Simulation summary

Q: What does r2SCAN with spin–orbit coupling give for positive charge carriers (holes) in orthorhombic Ta2NiSe5 (remark: The undoped crystal's own electrons and holes change the coefficient by 10 μV/K or more up to 10²⁰ per cm³ at 300 K, up to 10²¹ at 600 K and up to 10²¹ at 900 K, and the second set's often at heavier doping and lower temperature too. Those values, of which some even have their sign reversed, hang on the overlap, and on giving electrons and holes the same relaxation time. r2SCAN can close a real gap)?
A: The Seebeck coefficient at 600 K (doping 1e+18 per cm³) is -16 μV/K, the Seebeck coefficient at 600 K (doping 1e+19 per cm³) is -15 μV/K, the Seebeck coefficient at 600 K (doping 1e+20 per cm³) is -5 μV/K and the Seebeck coefficient at 600 K (doping 1e+21 per cm³) is 29 μV/K.

Task: estimate the HSE06 with spin–orbit coupling result for positive charge carriers (holes) in CaHfSiO5 (space group No. 15).
Answer: Seebeck coefficient at 600 K (doping 1e+18 per cm³) 775 μV/K, Seebeck coefficient at 600 K (doping 1e+19 per cm³) 576 μV/K, Seebeck coefficient at 600 K (doping 1e+20 per cm³) 378 μV/K and Seebeck coefficient at 600 K (doping 1e+21 per cm³) 179 μV/K

Q: What does HSE06 with spin–orbit coupling give for positive charge carriers (holes) in β-MoSi2 (space group No. 180)?
A: The Seebeck coefficient at 600 K (doping 1e+18 per cm³) is 430 μV/K, the Seebeck coefficient at 600 K (doping 1e+19 per cm³) is 392 μV/K, the Seebeck coefficient at 600 K (doping 1e+20 per cm³) is 206 μV/K and the Seebeck coefficient at 600 K (doping 1e+21 per cm³) is 76 μV/K.

Task: estimate the HSE06 with spin–orbit coupling result for positive charge carriers (holes) in (NH4)2SrFe(CN)6 (space group No. 14) (remark: The holes are so heavy that they may hop rather than move in bands, which the calculation assumes).
Answer: Seebeck coefficient at 600 K (doping 1e+18 per cm³) 818 μV/K, Seebeck coefficient at 600 K (doping 1e+19 per cm³) 619 μV/K, Seebeck coefficient at 600 K (doping 1e+20 per cm³) 421 μV/K and Seebeck coefficient at 600 K (doping 1e+21 per cm³) 223 μV/K